CdSc2ZrO (P4/mmm) was studied in MACE-MPA-0 (machine-learned potential), where its cell volume equals 88.65 Å³ and its number of atoms in the cell equals 5.
scandium disilicide (ScSi2) (Cmcm) was studied in LDA, where its volume of the conventional unit cell equals 190.3 Å³ and its number of formula units Z equals 4.
GaScTe3 (P3m1) was studied in r²SCAN+D3(BJ), where its unit cell volume equals 159.3 Å³, its number of formula units Z equals 1 and its volume per atom equals 31.86 Å³.
Within r2SCAN, CHfNTa (R3m) is found to have a cell volume V (hexagonal axes, 12 atoms) of 137.2 Å³ and a volume per atom of 11.43 Å³.
Li2O6RuSb (Pnn2) was studied in r2SCAN, where its unit cell volume equals 211.4 Å³ and its number of formula units Z equals 2.
bismuth vanadate (BiVO4) (P4/nbm) was studied in PBE+U, where its unit cell volume (12 atoms) equals 156.2 Å³.
Nb2O10Zr3 (C2/m) was studied in PBEsol, where its conventional cell volume equals 316.2 Å³, its number of atoms in the cell equals 30 and its volume per atom equals 10.54 Å³.
Within PBEsol, GePtZr (Pnma) is found to have a unit cell volume of 201.4 Å³ and a number of atoms in the cell of 12.
Within PBE, K2(NH3)H2 (Amm2) is found to have a cell volume (32 atoms) of 543.4 Å³.
Within HSE06, CdS3Sr2 (Immm) is found to have a unit cell volume (12 atoms) of 301.1 Å³ and a volume per atom of 25.09 Å³.
EuAu4Cd2 (I4/mmm) was studied in r2SCAN, where its volume of the unit cell (14 atoms) equals 289.7 Å³.
Hf4Ir3Pt4RhZn4 (P-43m) was studied in r2SCAN, where its cell volume equals 252.5 Å³ and its number of formula units Z equals 1.